First-principles data

* Os2HgO6 [Fd-3m]: r²SCAN magnetic moment per formula unit 0.00 μB
* LaIrSbO6 [P-31c]: r²SCAN (remark: another spin order may be lower) magnetic moment 1.00 μB per formula unit
* Nb2Hf2Ba3KO12 [P-4m2]: r²SCAN+rVV10 net magnetic moment 0.00 μB per formula unit
* aragonite calcium carbonate [Pnma]: r²SCAN+rVV10 magnetic moment 0.00 μB per formula unit
* RuTlCs2F6 [Fm-3m]: mBEEF net magnetic moment per formula unit 1.0 μB
* RhHgF6 [R-3]: DFT-LDA (remark: other calculations of this phase find no net moment) net magnetic moment per formula unit 0.99 μB
* CoCa3O [Pm-3m]: GGA-PBEsol (remark: doubtful; another spin order may be lower) magnetic moment 0.69 μB/formula unit
* W2UNa2O10 [P-1]: r²SCAN magnetic moment 0.00 μB per formula unit
* Ag2Ni3Rh [Amm2]: r²SCAN+rVV10 (remark: another spin order may be lower) net moment 2.84 μB/formula unit
* GaSc7I12 [R-3]: r²SCAN+rVV10 magnetic moment 0.00 μB/formula unit
* NbV2TiO8 [Pm]: GGA-PBE (remark: another spin order may be lower) net magnetic moment per formula unit 2.76 μB
* BaZn(CO3)2 [R-3]: r²SCAN total magnetic moment per formula unit 0.00 μB